First-principles data

[r²SCAN+rVV10] hexagonal TaB2(0001)/monoclinic V2O5(001) (remark: this method failed a lab check: work of separation): work of separation W_sep = 3.57 J m-2
[r²SCAN+rVV10] rhombohedral LaCuO2(01-12)/cubic SrF2(110): work of separation W_sep = 0.56 J m-2, minimum distance across the interface d_min = 2.44 Å, interface dipole Δ = 0.90 eV
[r²SCAN+rVV10] orthorhombic NdRhO3(100)/rhombohedral RbYS2(10-11): work of separation W_sep = 1.25 J m-2, minimum distance across the interface d_min = 2.04 Å, interface dipole Δ = 1.32 eV
[r²SCAN+rVV10] cubic RbI(100)/cubic NaBr(100): work of separation W_sep = 0.179 J m-2, minimum distance across the interface d_min = 3.26 Å, interface dipole Δ = -0.289 eV